Simulation summary

tetragonal In3AlMg2Y6 in I4mm | r²SCAN-L (remark: doubtful: it includes the strain energy of another functional's geometry) | ΔHf -0.40 eV per atom
W4Nb3 in I4/mmm | r2SCAN (remark: without LO-TO splitting) | highest phonon wavenumber at q = 0 (without LO–TO splitting) 265 cm⁻¹
monoclinic In4PAsSb2 in Cm | TM | V/N 30.5 A^3/atom
hexagonal Co2Nb in P6_3/mmc, under biaxial strain of -1.5% in the (10-10) plane | HSE06 | magnetic moment 1.52 μ_B/atom
ScZrCu2 in P4/mmm | r2SCAN | PDOS(EF) of scandium 3d orbitals per eV per atom of Sc 0.80 | PDOS(EF) of zirconium 4d orbitals per eV per atom of Zr 1.04 | PDOS(EF) of copper 3d orbitals per eV per atom of Cu 0.11
YAgGa6 in P4/mmm | r2SCAN | ε2 at 3 eV excluding the intraband (Drude) term 21 | ε2 at 5 eV excluding the intraband (Drude) term 5.3
rhombohedral MoLu3O6 in R-3, constrained to the Y3MoO6 lattice | HSE06 | calculated band gap 2.82 eV
cubic Ru7Co in Fm-3m | SOGGA | minimum optical phonon frequency ω_min at the Γ point (imaginary modes negative) 118.7 cm⁻¹